{"formula": "SrY2GeN4", "sg": "Cmcm", "xc": "r2SCAN + spin-orbit coupling", "undoped conductivity over relaxation time (900 K) [×10¹⁸ per Ω m s]": 0.0013}
{"formula": "BiTeSe", "sg": "C2/m, no. 12", "xc": "HSE06 + spin-orbit coupling", "undoped conductivity over relaxation time (300 K) [×10¹⁸ per Ω m s]": 0.35, "undoped conductivity over relaxation time (600 K) [×10¹⁸ per Ω m s]": 1.7, "undoped conductivity over relaxation time (900 K) [×10¹⁸ per Ω m s]": 4.5}
{"formula": "BaMoON2", "sg": "C222_1, no. 20", "xc": "HSE06 + spin-orbit coupling", "undoped conductivity over relaxation time (a, 900 K) [×10¹⁸ per Ω m s]": 6e-05, "undoped conductivity over relaxation time (b, 900 K) [×10¹⁸ per Ω m s]": 0.00015, "undoped conductivity over relaxation time (c, 900 K) [×10¹⁸ per Ω m s]": 3.4e-05}
{"formula": "Ca2Ir2Si", "sg": "C2/c, no. 15", "xc": "HSE06 + spin-orbit coupling", "undoped conductivity over relaxation time (best conducting, 300 K) [×10¹⁸ per Ω m s]": 260, "undoped conductivity over relaxation time (best conducting, 600 K) [×10¹⁸ per Ω m s]": 260, "undoped conductivity over relaxation time (best conducting, 900 K) [×10¹⁸ per Ω m s]": 250, "undoped conductivity over relaxation time (second, 300 K) [×10¹⁸ per Ω m s]": 71, "undoped conductivity over relaxation time (second, 600 K) [×10¹⁸ per Ω m s]": 72, "undoped conductivity over relaxation time (second, 900 K) [×10¹⁸ per Ω m s]": 74}
{"formula": "MgHg2Te3", "sg": "Cc, no. 9", "xc": "r2SCAN + spin-orbit coupling", "remark": "The undoped crystal's own electrons and holes change the coefficient by 10 μV/K or more up to 10¹⁸ per cm³ at 600 K and up to 10¹⁹ at 900 K, and the second set's often at heavier doping and lower temperature too. Those values, of which some even have their sign reversed, hang on the gap, and on giving electrons and holes the same relaxation time. r2SCAN usually makes a gap too narrow. HSE06 gives these bands a gap of 0.77 eV", "undoped conductivity over relaxation time (third, 300 K) [×10¹⁸ per Ω m s]": 0.00016, "undoped conductivity over relaxation time (third, 600 K) [×10¹⁸ per Ω m s]": 0.036, "undoped conductivity over relaxation time (third, 900 K) [×10¹⁸ per Ω m s]": 0.27}
{"formula": "BiAsTe3", "sg": "P2_1/m, no. 11", "xc": "HSE06 + spin-orbit coupling", "undoped conductivity over relaxation time (third, 300 K) [×10¹⁸ per Ω m s]": 0.0013, "undoped conductivity over relaxation time (third, 600 K) [×10¹⁸ per Ω m s]": 0.17, "undoped conductivity over relaxation time (third, 900 K) [×10¹⁸ per Ω m s]": 0.99}
{"formula": "DyAsS", "sg": "Pnma, no. 62", "xc": "DFT-HSE06", "undoped conductivity over relaxation time (c, 300 K) [×10¹⁸ per Ω m s]": 3.0, "undoped conductivity over relaxation time (c, 600 K) [×10¹⁸ per Ω m s]": 7.8, "undoped conductivity over relaxation time (c, 900 K) [×10¹⁸ per Ω m s]": 12}
{"formula": "TmAgTe2", "sg": "P-421m", "xc": "DFT-HSE06", "undoped conductivity over relaxation time (900 K) [×10¹⁸ per Ω m s]": 0.0010}
{"formula": "delafossite AgRhO2", "sg": "R-3m, no. 166", "xc": "r2SCAN + spin-orbit coupling", "remark": "The undoped crystal's own electrons and holes change the coefficient by 10 μV/K or more up to 10¹⁸ per cm³ at 600 K and up to 10¹⁹ at 900 K, and the second set's often at heavier doping and lower temperature too. Those values, of which some even have their sign reversed, hang on the gap, and on giving electrons and holes the same relaxation time. r2SCAN usually makes a gap too narrow. HSE06 gives these bands a gap of 2.12 eV", "undoped conductivity over relaxation time (600 K) [×10¹⁸ per Ω m s]": 0.0081, "undoped conductivity over relaxation time (900 K) [×10¹⁸ per Ω m s]": 0.23}
{"formula": "Pt5AlP", "sg": "P4/mmm", "xc": "HSE06 + spin-orbit coupling", "undoped conductivity over relaxation time (300 K) [×10¹⁸ per Ω m s]": 190, "undoped conductivity over relaxation time (600 K) [×10¹⁸ per Ω m s]": 190, "undoped conductivity over relaxation time (900 K) [×10¹⁸ per Ω m s]": 200}
{"formula": "ordered CuIn0.5Al0.5Te2", "sg": "I-4, no. 82", "xc": "r2SCAN + spin-orbit coupling", "remark": "The undoped crystal's own electrons and holes change the coefficient by 10 μV/K or more up to 10¹⁸ per cm³ at 900 K, and the second set's often at heavier doping and lower temperature too. Those values hang on the gap, and on giving electrons and holes the same relaxation time. r2SCAN usually makes a gap too narrow. HSE06 gives these bands a gap of 1.34 eV", "undoped conductivity over relaxation time (a, 600 K) [×10¹⁸ per Ω m s]": 0.0015, "undoped conductivity over relaxation time (a, 900 K) [×10¹⁸ per Ω m s]": 0.045, "undoped conductivity over relaxation time (c, 600 K) [×10¹⁸ per Ω m s]": 0.0012, "undoped conductivity over relaxation time (c, 900 K) [×10¹⁸ per Ω m s]": 0.035}
{"formula": "BiAsSe3", "sg": "P21/m", "xc": "r2SCAN + spin-orbit coupling", "remark": "The undoped crystal's own electrons and holes change the coefficient by 10 μV/K or more up to 10¹⁸ per cm³ at 300 K, up to 10¹⁹ at 600 K and up to 10²⁰ at 900 K, and the second set's often at heavier doping and lower temperature too. Those values hang on the gap, and on giving electrons and holes the same relaxation time. r2SCAN usually makes a gap too narrow. HSE06 gives these bands a gap of 0.30 eV", "undoped conductivity over relaxation time (300 K) [×10¹⁸ per Ω m s]": 0.072, "undoped conductivity over relaxation time (600 K) [×10¹⁸ per Ω m s]": 0.94, "undoped conductivity over relaxation time (900 K) [×10¹⁸ per Ω m s]": 2.8}